Calculations on Hf4AgIn5 (P4/mmm) with r²SCAN yield a ρ × λ (worst axis) of 21.3 ×10⁻¹⁶ Ω m².
Calculations on Ti3Mn4Ge4 (Immm, no. 71) with r²SCAN yield a ρ × λ (worst axis) of 43.7 ×10⁻¹⁶ Ω m² and a current spin polarization of 13 %.
Calculations on Ba8AgAu2 (C2/m) with r²SCAN yield a ρ × λ (worst axis) of 80.3 ×10⁻¹⁶ Ω m² and a current spin polarization of 5 %.
Calculations on HfNb3Mo2 (P4/mmm) with r²SCAN yield a ρ × λ (worst axis) of 14.7 ×10⁻¹⁶ Ω m².
With r²SCAN, we obtain for TiNbCP (P63mc, no. 186) a ρ × λ (worst axis) of 32.3 ×10⁻¹⁶ Ω m².
Calculations on SrAg2SnSi (I4mm, no. 107) with r²SCAN yield a ρ × λ (worst axis) of 18.6 ×10⁻¹⁶ Ω m².
With r²SCAN, we obtain for BaRh(PO4)2 (C2/m, no. 12) a ρ × λ (worst axis) of 391 ×10⁻¹⁶ Ω m² and a current spin polarization of -100 %.
Calculations on Sc4AsP2S (P2/m, no. 10) with r²SCAN yield a ρ × λ (worst axis) of 22.7 ×10⁻¹⁶ Ω m².
With r²SCAN+U, we obtain for BiMn2PtO8 (Cmmm, no. 65) a ρ × λ (worst axis) of 104 ×10⁻¹⁶ Ω m² and a current spin polarization of 100 %.
Calculations on RbLiCmO3 (Cmcm, no. 63) with r²SCAN yield a ρ × λ (worst axis) of 265 ×10⁻¹⁶ Ω m² and a current spin polarization of 100 %.
With r²SCAN, we obtain for Sc3Cu4Ge2Si2 (Immm, no. 71) a ρ × λ (worst axis) of 52.8 ×10⁻¹⁶ Ω m².
With r²SCAN, we obtain for SrCaPdCu (Amm2) a ρ × λ (worst axis) of 29.0 ×10⁻¹⁶ Ω m².